First-principles data

crystal & space group & theory & result \\
\hline
Cd$_2$MgSSe$_2$ & #156 & DFT (LDA) & cell volume 121.3 Å³; number of formula units Z 1 \\
HfPd$_2$Zn & #123 & DFT (r2SCAN) & cell volume (Z = 1) 64.80 Å³ \\